We ran DFT (r2SCAN) on V3W2C2N3 (R3m) and found that its conventional cell volume (hexagonal axes, Z = 3) is 283.5 Å³.

When orthorhombic Ca2Sb2O7 (Imma) is calculated with DFT (r2SCAN), the conventional cell volume (Z = 4) is 559.7 Å³.

We ran PET-OMAD-S (machine-learned potential) on BaSe3 (Aea2) and found that its cell volume V is 492.5 Å³ and its number of formula units Z is 4.

We ran hybrid DFT (HSE06) on tetragonal HoSb2O4Cl (P4/mmm) and found that its unit-cell volume is 124.3 Å³ and its number of atoms in the cell is 8.

When NaCl-type BaTe is calculated with DFT (r2SCAN), the cell volume V is 352.3 Å³ and the number of atoms in the cell is 8.

When cubic ZnAu2Sn (Fm-3m) is calculated with DFT (r2SCAN), the volume of the conventional unit cell is 302.7 Å³ and the number of atoms in the cell is 16.

When monoclinic WTi4 (C2/m) is calculated with HSE03, the cell volume V (Z = 2) is 167.7 Å³ and the volume per atom is 16.77 Å³.

We ran r²SCAN+rVV10 on tetragonal RuSi (P4/nmm) and found that its cell volume V (Z = 2) is 52.24 Å³ and its volume per atom is 13.06 Å³.

When Sn2SiC (P-6m2) is calculated with rev-vdW-DF2, the cell volume is 101.3 Å³, the number of atoms in the cell is 4 and the volume per atom is 25.31 Å³.

We ran vdW-DF-cx on cubic Ba2SnBiO6 (Fm-3m) and found that its unit-cell volume (Z = 4) is 634.6 Å³.

When triclinic Zn3STe2 (P1) is calculated with DFT-PBEsol, the unit cell volume (12 atoms) is 269.0 Å³.

When Ca2AuN (Cmcm) is calculated with DFT (r2SCAN), the conventional cell volume (Z = 4) is 316.3 Å³ and the volume per atom is 19.77 Å³.

We ran MACE-MPA-0 (machine-learned potential) on cubic CrAg3Te4 (P-43m) and found that its cell volume is 286.0 Å³ and its number of atoms in the cell is 8.

We ran DFT-PBEsol on wurtzite-stannite ZnCu2SiS4 and found that its unit cell volume (Z = 2) is 280.6 Å³.

When monoclinic ZrSe3 (P21/m) is calculated with r²SCAN+D3, the unit cell volume is 191.8 Å³ and the number of atoms in the cell is 8.

When moissanite-6H (SiC) is calculated with TM, the unit-cell volume (Z = 6) is 123.0 Å³.